Calculations on Pt3PdBa4Si4 (#187) with DFT (r2SCAN) yield a unit cell volume of 308.0 Å³ and a number of atoms in the cell of 12.

Calculations on PdMgSr6 (#38) with DFT (r2SCAN) yield a conventional cell volume (16 atoms) of 725.3 Å³.

Calculations on Al2LiRbSe4 (#11) with HSEsol yield a conventional cell volume of 833.0 Å³, a number of formula units Z of 4 and a volume per atom of 26.03 Å³.

With DFT-PBEsol, we obtain for VZrGe (#139) a volume of the conventional unit cell of 197.5 Å³, a number of formula units Z of 4 and a volume per atom of 16.46 Å³.

Calculations on NiThO3 (Pm-3m) with r2SCAN+U yield a unit cell volume of 56.65 Å³ and a number of atoms in the cell of 5.

Calculations on In2S3 (#169) with hybrid DFT (HSE06) yield a cell volume (Z = 6) of 809.7 Å³.

Calculations on HfMgN2 (#141) with DFT (r2SCAN) yield a conventional cell volume of 178.5 Å³, a number of formula units Z of 4 and a volume per atom of 11.16 Å³.

Calculations on NbFeC (Pmma) with DFT-PBE yield a cell volume V of 194.9 Å³ and a number of formula units Z of 6.

Calculations on Am2I5 (#11) with r2SCAN+rVV10 yield a volume of the unit cell (14 atoms) of 557.5 Å³ and a volume per atom of 39.82 Å³.

With DFT (r2SCAN), we obtain for SnIn4O8 (#12) a conventional cell volume of 374.1 Å³, a number of formula units Z of 2 and a volume per atom of 14.39 Å³.

Calculations on AuFe3 (#221) with DFT (r2SCAN) yield a unit cell volume (Z = 1) of 53.96 Å³ and a volume per atom of 13.49 Å³.

Calculations on Nb2CO2Se (P21) with DFT-PBEsol yield a volume of the unit cell of 181.5 Å³, a number of atoms in the cell of 12 and a volume per atom of 15.12 Å³.

Calculations on ZnPd6FeMn2 (#119) with DFT (r2SCAN) yield a volume of the conventional unit cell of 579.6 Å³ and a number of formula units Z of 4.

With PET-MAD-S 1.6 (machine-learned potential), we obtain for Na4Br3F (#221) a conventional cell volume (Z = 1) of 189.1 Å³.

Calculations on Fe3CoO6 (#5) with r2SCAN+U yield a conventional cell volume of 401.6 Å³ and a number of formula units Z of 4.

With hybrid DFT (HSE06), we obtain for Cu6Ag2PtIr (#6) a volume of the unit cell of 137.6 Å³ and a number of atoms in the cell of 10.